Task: estimate the r2SCAN meta-GGA result for NiAs-type nickel polonide (remark: One compound that might be among its lowest competing phases, Ni23Po42 (structure by analogy, space group P-1, with 65 atoms in its primitive cell), went uncalculated, so the energy above the hull may be too low).
Answer: energy above the hull (EAH) 102 meV/atom

Task: estimate the r²SCAN+rVV10 result for MnAgRbTe₂ (Cmme, no. 67).
Answer: energy above the hull (EAH) 41 meV/atom, cohesion energy 3.18 eV per atom, calculated density 5.22 g/cm^3 and energy of formation including the spin-orbit interaction -0.680 eV per atom

Q: What does r2SCAN meta-GGA give for LaTa2O5N (P1)?
A: The energy above the hull (EAH) is 37 meV/atom, the cohesion energy is 7.35 eV per atom, the calculated density is 8.37 g/cm^3 and the energy of formation including the spin-orbit interaction is -3.034 eV per atom.

Q: What does r²SCAN+rVV10 give for ScAgTe₂ (P-3m1, no. 164)?
A: The energy above the hull (EAH) is 4 meV/atom, the cohesion energy is 4.03 eV per atom, the calculated density is 6.51 g/cm^3 and the energy of formation including the spin-orbit interaction is -0.918 eV per atom.

Q: What does r²SCAN+rVV10 give for BaGa2PaBr8 (P2/m)?
A: The energy above the hull (EAH) is 111 meV/atom, the cohesion energy is 3.69 eV per atom, the calculated density is 4.28 g/cm^3 and the energy of formation including the spin-orbit interaction is -1.438 eV per atom.

Q: What does r²SCAN+rVV10 give for ZrTe₂S₆ (C2/m, no. 12)?
A: The energy above the hull (EAH) is 103 meV/atom, the cohesion energy is 3.81 eV per atom, the calculated density is 4.06 g/cm^3 and the energy of formation including the spin-orbit interaction is -0.527 eV per atom.

Task: estimate the r²SCAN+rVV10 result for Ag₂BaTe₂Se₆ (P-1, no. 2).
Answer: energy above the hull (EAH) 73 meV/atom, cohesion energy 3.15 eV per atom, calculated density 6.00 g/cm^3 and energy of formation including the spin-orbit interaction -0.435 eV per atom

Q: What does r²SCAN+rVV10 give for Mn(C₄H₄N₂)₂(SeCN)₂ (C2/m, no. 12)?
A: The energy above the hull (EAH) is 265 meV/atom, the cohesion energy is 4.91 eV per atom and the calculated density is 2.10 g/cm^3.

Q: What does r²SCAN+rVV10 give for CuCa₃ (Cmcm, no. 63)?
A: The energy above the hull (EAH) is 30 meV/atom, the cohesion energy is 2.71 eV per atom and the calculated density is 2.37 g/cm^3.

Task: estimate the r²SCAN+U result for U₃RbO₉ (Cmmm, no. 65).
Answer: energy above the hull (EAH) 20 meV/atom and calculated density 6.69 g/cm^3

Task: estimate the r²SCAN+rVV10 result for C₆H₁₄Cl₆N₂Pt (R-3m, no. 166).
Answer: energy above the hull (EAH) 128 meV/atom, cohesion energy 3.92 eV per atom, calculated density 2.74 g/cm^3 and energy of formation including the spin-orbit interaction -0.383 eV per atom

Q: What does r²SCAN+rVV10 give for NpI2Br2 (P2/m)?
A: The energy above the hull (EAH) is 78 meV/atom, the cohesion energy is 3.49 eV per atom, the calculated density is 5.52 g/cm^3 and the energy of formation including the spin-orbit interaction is -1.324 eV per atom.

Q: What does r²SCAN+U give for NpLiCsBr₅ (C2/c, no. 15)?
A: The energy above the hull (EAH) is 37 meV/atom and the calculated density is 4.10 g/cm^3.

Q: What does r²SCAN+U give for CoSrF₄ (Ama2, no. 40)?
A: The energy above the hull (EAH) is 70 meV/atom and the calculated density is 4.33 g/cm^3.

Task: estimate the r²SCAN+rVV10 result for ordered Cs₀.₃₇₅Rb₀.₁₂₅K₀.₅Cl (R-3m, no. 166).
Answer: energy above the hull (EAH) 28 meV/atom, cohesion energy 3.36 eV per atom and calculated density 2.75 g/cm^3

Task: estimate the r²SCAN+rVV10 result for BiCa₂K₂Sb (P4mm, no. 99).
Answer: energy above the hull (EAH) 11 meV/atom, cohesion energy 2.85 eV per atom, calculated density 3.46 g/cm^3 and energy of formation including the spin-orbit interaction -0.909 eV per atom

Q: What does r²SCAN+U give for Ag3FeV2O8 (C2/c)?
A: The energy above the hull (EAH) is 0.0 meV/atom and the calculated density is 5.63 g/cm^3.

Q: What does r²SCAN+rVV10 give for C₁₅H₁₄BrNO₂ (P-1, no. 2)?
A: The energy above the hull (EAH) is 224 meV/atom, the cohesion energy is 5.00 eV per atom and the calculated density is 1.69 g/cm^3.

Q: What does r²SCAN+rVV10 give for Ca₃GeTe₄ (Pmn2₁, no. 31)?
A: The energy above the hull (EAH) is 38 meV/atom, the cohesion energy is 4.01 eV per atom, the calculated density is 4.66 g/cm^3 and the energy of formation including the spin-orbit interaction is -1.415 eV per atom.

Task: estimate the r²SCAN+U result for Cs2Pu3O8(TeO3)2 (P-1).
Answer: energy above the hull (EAH) 65 meV/atom and calculated density 6.03 g/cm^3

Task: estimate the r²SCAN+rVV10 result for C₁₄H₁₁ClN₂OS (P-1, no. 2).
Answer: energy above the hull (EAH) 238 meV/atom, cohesion energy 5.11 eV per atom and calculated density 1.54 g/cm^3

Q: What does r²SCAN+U give for WU₃K₂O₁₂ (P-1, no. 2)?
A: The energy above the hull (EAH) is 77 meV/atom and the calculated density is 5.77 g/cm^3.

Task: estimate the r²SCAN+U result for Na2CaFeCl6 (P1).
Answer: energy above the hull (EAH) 25 meV/atom and calculated density 2.44 g/cm^3

Q: What does r²SCAN+rVV10 give for CaRbGeBr₅ (C2/c, no. 15)?
A: The energy above the hull (EAH) is 64 meV/atom, the cohesion energy is 3.36 eV per atom and the calculated density is 3.51 g/cm^3.

Q: What does r2SCAN meta-GGA give for BaSiO3 (C2/c)?
A: The energy above the hull (EAH) is 0.0 meV/atom, the cohesion energy is 6.29 eV per atom and the calculated density is 4.14 g/cm^3.
In the lab, BaSiO3 (P212121) shows a density of 4.4 g/cm³.

Q: What does r²SCAN+rVV10 give for Au₂BaGeSe₂S₂ (C2, no. 5)?
A: The energy above the hull (EAH) is 30 meV/atom, the cohesion energy is 4.00 eV per atom, the calculated density is 6.56 g/cm^3 and the energy of formation including the spin-orbit interaction is -0.800 eV per atom.

Q: What does r2SCAN meta-GGA give for KPdF4 (Cmcm)?
A: The energy above the hull (EAH) is 23 meV/atom, the cohesion energy is 3.49 eV per atom and the calculated density is 3.84 g/cm^3.

Q: What does r²SCAN+rVV10 give for K3Na2I3Br2 (I4/mmm)?
A: The energy above the hull (EAH) is 81 meV/atom, the cohesion energy is 2.89 eV per atom, the calculated density is 2.95 g/cm^3 and the energy of formation including the spin-orbit interaction is -1.645 eV per atom.

Q: What does r²SCAN+U+rVV10 give for LiV₂F₁₀·2H₂O (P1, no. 1)?
A: The energy above the hull (EAH) is 33 meV/atom and the calculated density is 2.83 g/cm^3.

Q: What does r²SCAN+rVV10 give for BiCaCs (P4/nmm, no. 129)?
A: The energy above the hull (EAH) is 0.0 meV/atom, the cohesion energy is 2.77 eV per atom, the calculated density is 4.76 g/cm^3 and the energy of formation including the spin-orbit interaction is -0.906 eV per atom.

Q: What does r²SCAN+U give for Li5FeSi2O8 (C2)?
A: The energy above the hull (EAH) is 24 meV/atom and the calculated density is 2.73 g/cm^3.

Q: What does r²SCAN+rVV10 give for C₅H₁₀BrN₃O (P-1, no. 2)?
A: The energy above the hull (EAH) is 110 meV/atom, the cohesion energy is 4.37 eV per atom and the calculated density is 1.78 g/cm^3.